First-principles data

crystal; symmetry; method; result
struvite-type KMgAsO4·6H2O; -; r2SCAN+rVV10; theoretical band gap 4.68 eV
AgSbSe2; C2/c, monoclinic; r2SCAN + spin-orbit coupling; "valence spin splitting 0.00 meV; valence spin splitting coefficient α 0.00 eV Å; conduction spin splitting 0.00 meV; conduction spin splitting coefficient α 0.00 eV Å"
Ag4Nb; I4/m, tetragonal; hybrid DFT (HSE06); energy of formation 0.39 eV per atom
CuAu-ordered AlInAs2; P-4m2, tetragonal; r2SCAN + spin-orbit coupling; "undoped conductivity over relaxation time (a, 600 K) 3.5e-05 ×10¹⁸ per Ω m s; undoped conductivity over relaxation time (a, 900 K) 0.0032 ×10¹⁸ per Ω m s; undoped conductivity over relaxation time (c, 600 K) 2e-05 ×10¹⁸ per Ω m s; undoped conductivity over relaxation time (c, 900 K) 0.0018 ×10¹⁸ per Ω m s"